Computed values

AlGe2LaO7 (space group P2_1/c, no. 14) by DFT (r2SCAN) → average atomic basin volume of lanthanum from Bader analysis 17.4 Å3, average atomic basin volume of aluminum from Bader analysis 3.5 Å3, average atomic basin volume of germanium from Bader analysis 7.7 Å3, average atomic basin volume of oxygen from Bader analysis 14.4 Å3
Cu2HfSe3 (space group P2_1/m, no. 11) by r2SCAN+rVV10 → bulk elastic modulus 33 GPa
FHOZn (space group Pnma, no. 62), +3% shear strain between [100] and [010] by hybrid DFT (HSE06) → calculated minimum direct band gap 4.766 eV, E_strained − E_unstrained 0.869 meV per atom, shear stress component 0.972 GPa
OZr2 (space group P4_2/mnm, no. 136) by DFT (r2SCAN) → CIELAB lightness 74, colour parameter a* 1, CIE 1976 b* coordinate -1, C* 1
O6Sn2Ti (space group P4_2/mnm, no. 136) by DFT (r2SCAN) → √⟨u_c²⟩ of Ti at 298 K 0.056 Å, Ti RMS displacement ⊥ c at 298 K 0.067 Å, √⟨u_c²⟩ of Sn at 298 K 0.049 Å, Sn RMS displacement ⊥ c at 298 K 0.058 Å, √⟨u_c²⟩ of O at 298 K 0.064 Å, O RMS displacement ⊥ c at 298 K 0.076 Å
EuGeK2Se5 (space group P2_1/c, no. 14) by r2SCAN+rVV10 → ΔHf -1.21 eV/atom
a-Ge22As41S37 by r2SCAN+rVV10 (remark: a learned potential made the glass) → high-frequency relative permittivity (ε∞) 8.69, static dielectric constant ε0 12.4
Ca3P6Si4 (space group P2_1/m, no. 11) by hybrid DFT (HSE06) → calculated energy gap 0.88 eV
CoEuO3 perovskite by r2SCAN+U → hole mass along the a-axis 2.2 m0, hole effective mass along the b axis 3.1 m0, hole effective mass along the c axis 7.5 m0
Ba2O8Rh3 (space group C2/m, no. 12) by DFT (r2SCAN) → energy above the convex hull 40 meV per atom, crystal binding energy relative to isolated atoms 4.93 eV/atom, D_calc 6.16 g/cm³
β-K2SO4-type rubidium tetrachlorocobaltate by r2SCAN+U+rVV10 → magnetization M 0.21 Bohr magnetons per atom
sodium orthothioborate (space group C2/c, no. 15) by DFT (r2SCAN) → Na root mean square displacement (1D RMSD) at 0 K 0.086 Å, B root mean square displacement (1D RMSD) at 0 K 0.064 Å, S root mean square displacement (1D RMSD) at 0 K 0.059 Å
CuInS2 (space group Pnma), (100) surface, 19.2 Å film by PBEsol+D3 → surface electron affinity (EA) 5.04 eV [measured: CuInS2 (chalcopyrite, I-42d): surface electron affinity 4.04 eV]
AlIrMnNi (space group Pmmm, no. 47) by hybrid DFT (HSE06) (remark: doubtful: it relaxed to a cell whose proportions differ from the given one's by over 8%) → D(E) averaged from about 0.2 eV below to about 0.2 eV above EF 0.144 states/eV per atom, spin polarization around the Fermi energy 79.81 %, maximum spin magnetic moment on a single atom 4.072 μ_B
La3N5W (space group I4/mcm, no. 140) by DFT (r2SCAN) → density-of-states mass of conduction electrons 2.8 m0, Nc at room temperature 1.2e+20 cm⁻³, energy offset of the second conduction band from the first 0.54 eV, hole effective mass 0.94 m0, m*_DOS,h 3.7 m0, effective density of states in the valence band at room temperature 1.8e+20 cm⁻³
HfRh6Zr (space group P4/mmm, no. 123) by DFT (r2SCAN) → optical reflectivity R at 450 nm 57 %, optical reflectivity R at 550 nm 45 %, optical reflectivity R at 633 nm 67 %, optical reflectivity R at 650 nm 68 %
AlN2Ti4 (space group Cmcm, no. 63) by r2SCAN+DMFT at 600 K with a fixed double counting, paramagnetic → calculated paramagnetic-phase band gap from dynamical mean-field theory 0.0 eV, effective mass enhancement from dynamical mean-field theory 1.17, instantaneous on-site magnetic moment m_inst (DMFT) 1.555 μ_B, DMFT persistent local moment 0.10 μ_B
Ga2SnTe (space group I-42d, no. 122), +3% uniaxial strain along [100] by vdW-DF2 → atomic volume 35.3 A^3/atom
(WxFe1−x)2B (x = 0.25) (space group I4/mcm, no. 140), disordered solid solution by DFT (r2SCAN) → site-averaged size of the atomic-sphere spin moment on iron 2.40 μ_B, site-averaged size of the atomic-sphere spin moment on tungsten 0.05 μ_B, site-averaged size of the atomic-sphere spin moment on boron 0.09 μ_B
Sr2Bi2O2Te3 (space group C2/m) by r2SCAN+SOC (remark: The undoped crystal's own electrons and holes change the coefficient by 10 μV/K or more up to 10¹⁹ per cm³ at 900 K, and the second set's often at heavier doping and lower temperature too. Those values hang on the gap, and on giving electrons and holes the same relaxation time. r2SCAN usually makes a gap too narrow. HSE06 gives these bands a gap of 0.84 eV) → σ/τ (undoped, best-conducting axis, 600 K) 0.015 ×10¹⁸ per Ω m s, σ/τ (undoped, best-conducting axis, 900 K) 0.30 ×10¹⁸ per Ω m s, electrical conductivity divided by relaxation time (undoped, second-best conducting axis, 600 K) 0.012 ×10¹⁸ per Ω m s, electrical conductivity divided by relaxation time (undoped, second-best conducting axis, 900 K) 0.25 ×10¹⁸ per Ω m s, lowest principal conductivity over scattering time at 600 K without doping 0.0019 ×10¹⁸ per Ω m s
AgGaSe4Zn2 (space group I-42m, no. 121) by DFT (r2SCAN) → Ag root mean square displacement (1D RMSD) at 0 K 0.052 Å, Zn root mean square displacement (1D RMSD) at 0 K 0.050 Å, Ga root mean square displacement (1D RMSD) at 0 K 0.044 Å, Se root mean square displacement (1D RMSD) at 0 K 0.043 Å
SrB2O2(OH)4 (space group C2/c) by DFT (r2SCAN) → energy above the convex hull 0.0 meV per atom, crystal binding energy relative to isolated atoms 5.19 eV/atom, D_calc 3.01 g/cm³
N2SSiTi4 (space group P-6m2, no. 187) by DFT (r2SCAN) → ρλ figure of merit along the worst transport axis 32.9 ×10⁻¹⁶ Ω m²
NdMo2O7 (space group P42/mnm) by DFT (r2SCAN) → ΔHf -2.55 eV/atom